DFT results

Ca2V2O7 in C2/m by LDA → unit cell volume 310.4 Å³, number of formula units Z 2, volume per atom 14.11 Å³
PdTe2 in P-3m1 by PBEsol → unit cell volume (Z = 1) 71.73 Å³
OsIn3 in P4_2/mnm by PBEsol → unit cell volume 357.3 Å³, number of atoms in the cell 16
Nb2Mg in I4/mmm by PBEsol → unit cell volume 111.6 Å³, number of formula units Z 2
La2YZrAs4 in P2/m by r2SCAN+rVV10 → unit cell volume (Z = 1) 202.9 Å³
ZrGe2O6 in P-31m by SevenNet-0 (machine-learned potential) → unit cell volume 97.36 Å³, number of atoms in the cell 9
LuAlO3 in R32 by MACE-MPA-0+D3(BJ) (machine-learned potential) → unit cell volume (hexagonal axes) 327.6 Å³, number of atoms in the cell 30
Rh2PtAl3 in P4/mmm by optB88-vdW → unit cell volume (Z = 1) 85.09 Å³
Cd4Zn2Se5Te in P3m1 by PET-OMat-S (machine-learned potential) → unit cell volume 345.7 Å³, number of formula units Z 1
La5Si3 in I4/mcm by revPBE+D3 → unit cell volume (32 atoms) 840.0 Å³, volume per atom 26.25 Å³
FeB-type LaSi by r2SCAN0 → unit cell volume (Z = 4) 206.0 Å³
D8m W5Si3 by r2SCAN → unit cell volume 463.4 Å³, number of atoms in the cell 32, volume per atom 14.48 Å³
GeSc2S4 in F222 by PET-OMAD-S (machine-learned potential) → unit cell volume 557.8 Å³, number of formula units Z 4
RaCu2ThS4 in C2/m by r2SCAN → unit cell volume 392.0 Å³, number of formula units Z 2, volume per atom 24.50 Å³
AgMg2GaTe4 in I-42m by r2SCAN+rVV10 → unit cell volume 508.3 Å³, number of formula units Z 2
LaMgPd2Zn in I-4m2 by PBEsol → unit cell volume (Z = 2) 197.1 Å³
LiFeNO4 in P212121 by PBE+U → unit cell volume 270.5 Å³, number of formula units Z 4, volume per atom 9.660 Å³
KCmW2O8 in C2/c by r2SCAN → unit cell volume (48 atoms) 659.0 Å³, volume per atom 13.73 Å³
CaGa3CmO7 in P2_1 by r2SCAN → unit cell volume 325.2 Å³, number of atoms in the cell 24, volume per atom 13.55 Å³
chalcopyrite MgSiN2 in I-42d by r2SCANh → unit cell volume (Z = 4) 167.8 Å³
HoAlF6 in Fm-3m by r2SCAN → unit cell volume (Z = 4) 496.0 Å³
CaRhGe3 in I4mm by LDA → unit cell volume 185.3 Å³, number of atoms in the cell 10
Zr4Ag3AuZn8 in Imm2 by r2SCAN → unit cell volume (Z = 2) 543.3 Å³, volume per atom 16.98 Å³
ordered Zr0.5Ti0.5S2 in P-1 by PBEsol → unit cell volume (12 atoms) 221.9 Å³